| Crystal | Symmetry | Case | Functional | Lowest optical phonon at the zone centre (negative if imaginary) [cm⁻¹] |
|---|---|---|---|---|
| ordered Cd0.6Hg0.4Se | No. 160 | - | PBEsol | 19.65 |
| LiBa4CuC2O10 | No. 121 | under uniaxial strain of +1.5% in the [100] direction | r2SCAN | 44.62 |